Crystal, Space group, Functional, Result
rubidium calcium chloride, R-3c, r²SCAN+rVV10, "cell volume V (hexagonal axes, Z = 6) 889.8 Å³; volume per atom 29.66 Å³"
La2InTe, R-3m, r²SCAN, "cell volume V (hexagonal axes, 12 atoms) 420.8 Å³"
Cr5VO10, P-1, r²SCAN+U, cell volume V (Z = 1) 158.7 Å³; volume per atom 9.920 Å³
K4NiP2S8, P-1, PBEsol, cell volume V 380.5 Å³; number of atoms in the cell 15
PbSn2Mg2Te5, I4mm, TPSS, cell volume V 619.6 Å³; number of formula units Z 2
Sr2OsO5, C2/c, r²SCAN, cell volume V 516.8 Å³; number of formula units Z 4
ZrScInAl, I4/mmm, r²SCAN, cell volume V (16 atoms) 329.6 Å³
LiBe3AlO5, P3m1, r²SCAN, cell volume V 73.20 Å³; number of formula units Z 1